{"compound": "Ba₃PdSr₆", "space_group": "I4/m, No. 87", "method": "DFT-r2SCAN", "unit cell volume [Å³]": 2146, "number of atoms in the cell": 40, "volume per atom [Å³]": 53.64}
{"compound": "Br₂IK", "space_group": "P6₃/mmc, No. 194", "method": "DFT-r2SCAN", "unit cell volume [Å³]": 390.5, "number of atoms in the cell": 8}
{"compound": "wurtzite AsIn", "space_group": "P6₃mc, No. 186", "method": "r2SCAN+D3(BJ)", "unit cell volume [Å³]": 112.0, "number of formula units Z": 2}
{"compound": "TiCoPtGa", "space_group": "I-4m2", "method": "PET-OMat-S (machine-learned potential)", "unit cell volume (Z = 2) [Å³]": 111.1}
{"compound": "CuGe₂HfPd", "space_group": "I4̄m2, No. 119", "method": "N12", "unit cell volume [Å³]": 155.1, "number of formula units Z": 2}
{"compound": "Pd₄W", "space_group": "I4/m, No. 87", "method": "r2SCAN+rVV10", "unit cell volume (10 atoms) [Å³]": 146.3}
{"compound": "O₅VW", "space_group": "I4mm, No. 107", "method": "DFT-PBEsol", "unit cell volume [Å³]": 231.0, "number of atoms in the cell": 14}
{"compound": "Cs4In3PuBr12", "space_group": "Im-3m", "method": "r2SCAN+rVV10", "unit cell volume (40 atoms) [Å³]": 1518, "volume per atom [Å³]": 37.96}
{"compound": "Li₄O₅W", "space_group": "P1̄, No. 2", "method": "r2SCAN+U", "unit cell volume (Z = 2) [Å³]": 177.2}
{"compound": "AgAl₃NiPtZr₃", "space_group": "P6̄, No. 174", "method": "MACE-MPA-0 (machine-learned potential)", "unit cell volume (9 atoms) [Å³]": 158.6}
{"compound": "A15 GeMo₃", "space_group": "Pm3̄n, No. 223", "method": "DFT-PBEsol", "unit cell volume [Å³]": 118.1, "number of atoms in the cell": 8}
{"compound": "CSi₃", "space_group": "Pmmn, No. 59", "method": "PET-OMat-S (machine-learned potential)", "unit cell volume [Å³]": 119.5, "number of formula units Z": 2, "volume per atom [Å³]": 14.94}
{"compound": "CGa₅", "space_group": "P1̄, No. 2", "method": "DFT-r2SCAN", "unit cell volume [Å³]": 889.9, "number of formula units Z": 8}
{"compound": "As₂Ge₂S₂Se₃", "space_group": "P3̄m1, No. 164", "method": "vdW-DF-cx", "unit cell volume [Å³]": 191.7, "number of formula units Z": 1, "volume per atom [Å³]": 21.30}
{"compound": "AuI₂K", "space_group": "P6₃/mmc, No. 194", "method": "DFT-PBEsol", "unit cell volume (8 atoms) [Å³]": 434.4}
{"compound": "η-AuSn₄", "space_group": "Ccce, No. 68", "method": "PET-MAD-S 1.6 (machine-learned potential)", "unit cell volume (Z = 4) [Å³]": 511.6, "volume per atom [Å³]": 25.58}
{"compound": "Ba₄CaO₁₂Ta₃", "space_group": "Im3̄m, No. 229", "method": "DFT-r2SCAN", "unit cell volume [Å³]": 575.6, "number of atoms in the cell": 40}
{"compound": "GeO₁₆Si₆Sn", "space_group": "Immm, No. 71", "method": "SevenNet-l3i5 (machine-learned potential)", "unit cell volume [Å³]": 419.4, "number of formula units Z": 2}
{"compound": "Dy₂S₄Zr", "space_group": "Cmmm, No. 65", "method": "DFT-PBEsol", "unit cell volume [Å³]": 308.3, "number of formula units Z": 2, "volume per atom [Å³]": 22.02}
{"compound": "O₂RbTl", "space_group": "Fdd2, No. 43", "method": "DFT-r2SCAN", "unit cell volume [Å³]": 615.7, "number of atoms in the cell": 32}
{"compound": "Ba₂Bi", "space_group": "I4/mmm, No. 139", "method": "DFT-PBEsol", "unit cell volume (12 atoms) [Å³]": 514.5}
{"compound": "AlLiSe₂", "space_group": "R3m, No. 160", "method": "DFT-PBEsol", "unit cell volume (hexagonal axes) [Å³]": 273.0, "number of atoms in the cell": 12, "volume per atom [Å³]": 22.75}
{"compound": "CIrMgNiRu", "space_group": "Pmmm, No. 47", "method": "DFT-r2SCAN", "unit cell volume [Å³]": 62.11, "number of atoms in the cell": 5}
{"compound": "AgSScSe", "space_group": "Cc, No. 9", "method": "DFT-PBEsol", "unit cell volume [Å³]": 397.4, "number of atoms in the cell": 16}
{"compound": "C₃GePb₄", "space_group": "P4̄3m, No. 215", "method": "PBE+D3(BJ)", "unit cell volume (8 atoms) [Å³]": 179.2}
{"compound": "cubic SrTiO3", "space_group": "Pm-3m", "method": "DFT-r2SCAN", "unit cell volume [Å³]": 59.91, "number of formula units Z": 1, "volume per atom [Å³]": 11.98}
{"compound": "AuBaCd₃", "space_group": "I4mm, No. 107", "method": "DFT-PBEsol", "unit cell volume [Å³]": 260.1, "number of atoms in the cell": 10}
{"compound": "HgS₂SeZn₂", "space_group": "R3m, No. 160", "method": "DFT-HSE06", "unit cell volume (hexagonal axes, Z = 3) [Å³]": 411.8, "volume per atom [Å³]": 22.88}
{"compound": "N₈Sc₃Ti₅", "space_group": "R3̄m, No. 166", "method": "DFT-r2SCAN", "unit cell volume (hexagonal axes, Z = 3) [Å³]": 483.8}
{"compound": "AgBeCsF₄", "space_group": "P2₁/m, No. 11", "method": "DFT-r2SCAN", "unit cell volume (14 atoms) [Å³]": 225.5}
{"compound": "HfNbSi", "space_group": "Ima2, No. 46", "method": "OFR2", "unit cell volume [Å³]": 204.3, "number of formula units Z": 4}
{"compound": "Ru", "space_group": "Fm3̄m, No. 225", "method": "DFT-PBEsol", "unit cell volume [Å³]": 53.47, "number of atoms in the cell": 4}